The (10-11) face of Hg5Se4S in No. 160 (a half layer of Hg termination above Se, Hg and S) was studied in r²SCAN+rVV10, where its work function equals 4.49 eV. A V_{As} center in CuGa3As2Se2 in No. 115 (in the growth limit that most favours this defect) was studied in r²SCAN with HSE06 band edges (remark: further charges may be stable), where its formation energy with Fermi level at valence band top (charge +1) equals 2.47 eV, its formation energy with Fermi level at valence band top (charge -1) equals 3.28 eV, its formation energy with Fermi level at valence band top (charge -2) equals 4.50 eV and its formation energy with Fermi level at valence band top (charge -3) equals 5.70 eV. Ni2Pt7 intermetallic in No. 162 was studied in DFT (r2SCAN), where its magnetic moment equals 0.00 μB/atom. A neutral V_{Zr} center in ZrCuSn2 intermetallic in No. 129 (zirconium chemical potential at its upper limit) was studied in DFT (r2SCAN), where its unrelaxed formation energy equals 2.73 eV and its change of net moment equals 0.0 μB. GaAl4P5 in Imm2 was studied in DFT (r2SCAN), where its static dielectric constant equals 9.9. Within DFT (r2SCAN), V3FeAl2C2 in P3m1 (+1% biaxial strain in the (0001) plane) is found to have a lattice constant a of 2.919 Å, a lattice constant c of 12.72 Å, a density of 5.071 g/cm³, a mean distance to the nearest neighbour of 2.167 Å, a shortest distance from C to its first shell of neighbours of 1.978 Å and a longest distance from C to its first shell of neighbours of 2.020 Å. Within DFT (r2SCAN), the H_{i}-O_{P} complex in zinc-blende GaP is found to have a metastable transition level above valence band (+2/+1) of 0.42 eV and a metastable transition level above valence band (+1/0) of 0.08 eV. NaLi2AcP2 in P-3m1 was studied in r²SCAN+D3(BJ), where its lowest optical phonon at the zone centre (negative if imaginary) equals 102.8 cm⁻¹, its mean electronic relative permittivity equals 8.391 and its long-wavelength refractive index (mean over directions) equals 2.897. CaRuZn2 intermetallic in No. 123 was studied in SOGGA11, where its elastic constant C13 equals 47.89 GPa, its elastic constant C33 equals 101.0 GPa, its elastic constant C44 equals 47.57 GPa and its Poisson's ratio (Hill average) equals 0.274. Within DFT (r2SCAN), Ag2HfGeO5 in No. 12 is found to have a density of 7.15 g/cm³, an energy above competing phases of 103 meV/atom and a cohesive energy of 5.19 eV/atom. MnCo2Al intermetallic in No. 225 (-0.8% (001) biaxial strain) was studied in HSE12s, where its calculated band gap equals 0.00 eV. Within DFT (r2SCAN), Mn3AsN in No. 140 is found to have a log moment slope with log volume of 0.61 and a hydrostatic bulk modulus of 86.0 GPa.